DFT results

Crystal, Symmetry, Theory, Remark, Result
monoclinic Al3GaP3Sb, "Cm, No. 8", GFN1-xTB (tight binding), -, volume of the unit cell 358.5 Å³; number of formula units Z 2
tetragonal lanthanum manganese germanide (LaMn2Ge2), "I4/mmm, No. 139", r²SCAN, -, volume of the unit cell 197.6 Å³; number of atoms in the cell 10; volume per atom 19.76 Å³
triclinic intermetallic Mg2AgPd3Al4, "P1, No. 1", MACE-MPA-0 (machine-learned potential), -, volume of the unit cell (Z = 1) 167.5 Å³
HfTiPd, Pnma, r²SCAN, -, volume of the unit cell (Z = 4) 219.6 Å³
tetragonal calcium palladium arsenide (CaPdAs), "I41md, No. 109", r²SCAN, -, volume of the unit cell (12 atoms) 256.3 Å³
cubic lithium nickel antimonide (LiNi4Sb), "F-43m, No. 216", r²SCAN, -, volume of the unit cell 303.2 Å³; number of atoms in the cell 24; volume per atom 12.63 Å³
monoclinic indium gallium nitride (InGaN2), "Cm, No. 8", PET-OMat-S (machine-learned potential), -, volume of the unit cell 221.2 Å³; number of atoms in the cell 16
cubic intermetallic W3Ru, "Pm-3n, No. 223", MACE-MPA-0 (machine-learned potential), -, volume of the unit cell 120.8 Å³; number of atoms in the cell 8; volume per atom 15.10 Å³
VIn4, Im-3m, MACE-MPA-0 (machine-learned potential), -, volume of the unit cell (Z = 2) 250.4 Å³
tetragonal magnesium cobalt hydride (Mg2CoH6), "P42/mnm, No. 136", r²SCAN, -, volume of the unit cell 151.4 Å³; number of formula units Z 2; volume per atom 8.410 Å³
orthorhombic beryllium arsenide (BeAs), "Cmcm, No. 63", r²SCAN, -, volume of the unit cell (Z = 8) 284.2 Å³
tetragonal strontium silver aluminum germanide (SrAgAlGe2), "I-4m2, No. 119", r²SCAN, -, volume of the unit cell (10 atoms) 213.6 Å³
orthorhombic lithium aluminum diselenide, "Fdd2, No. 43", PET-MAD-S 1.6 (machine-learned potential), -, volume of the unit cell 743.4 Å³; number of atoms in the cell 32; volume per atom 23.23 Å³
ScTiCoRh, P4mm, r²SCAN, -, volume of the unit cell (4 atoms) 60.36 Å³
rhombohedral intermetallic TiTaRu4Al2, "R-3m, No. 166", GGA-PBEsol, -, "volume of the unit cell (hexagonal axes, 24 atoms) 336.6 Å³"
wurtzite cadmium(II) sulfide, "P63mc, No. 186", DFT-LDA, -, volume of the unit cell 96.29 Å³; number of atoms in the cell 4
rhombohedral cadmium zinc hafnium oxide (CdZnHf2O6), "R3, No. 146", WC, -, volume of the unit cell (hexagonal axes) 363.8 Å³; number of formula units Z 3; volume per atom 12.13 Å³
L12 Pd3Sc, -, GGA-PBE, -, volume of the unit cell 64.29 Å³; number of formula units Z 1; volume per atom 16.07 Å³
rhombohedral indium gallium antimonide (InGa3Sb4), "R3m, No. 160", r²SCAN, -, volume of the unit cell (hexagonal axes) 729.9 Å³; number of formula units Z 3
LaGa2, P6/mmm, GGA-PBEsol, -, volume of the unit cell (Z = 1) 69.79 Å³
rhombohedral WSSe, "R3m, No. 160", PBE+D3(BJ), -, volume of the unit cell (hexagonal axes) 166.5 Å³; number of formula units Z 3
ilmenite TiSnO3, -, HSE, doubtful: it relaxed to a cell whose proportions differ from the given one's by over 8%, volume of the unit cell (hexagonal axes) 520.6 Å³; number of atoms in the cell 30
tetragonal intermetallic ZrMnPd6, "P4/mmm, No. 123", r²SCAN, -, volume of the unit cell (8 atoms) 123.7 Å³
B2 CuTi, -, GGA-PBEsol, -, volume of the unit cell 27.86 Å³; number of atoms in the cell 2; volume per atom 13.93 Å³